Calculated properties

LaPdSbO6 (P312), Sb vacancy, in equilibrium with the phases into which the crystal would decompose / r2SCAN with HSE06 band edges / formation energy (charge +2, Fermi level at VBM): 4.11 eV / formation energy (charge -2, Fermi level at VBM): 11.20 eV
LaSi2P6 (No. 36), substitutional Ge on the P site, 4a site, fractional coordinates 0, 0.08, 0.72, growth limit where the defect forms most readily / r2SCAN with HSE06 band edges / formation energy (charge 0, Fermi level at VBM): 0.81 eV / formation energy (charge -1, Fermi level at VBM): 0.94 eV
Al4C2SeS (I-4), Si on Al's site, in the growth that favours it most / r2SCAN with HSE06 band edges / formation energy (charge +1, Fermi level at VBM): -0.65 eV / formation energy (charge 0, Fermi level at VBM): 1.59 eV
LaCuTeS (No. 14), substitutional N on the Te site, under the most favorable growth conditions for the defect / r2SCAN with HSE06 band edges / formation energy (charge +1, Fermi level at VBM): 4.11 eV / formation energy (charge 0, Fermi level at VBM): 3.66 eV / formation energy (charge -1, Fermi level at VBM): 3.68 eV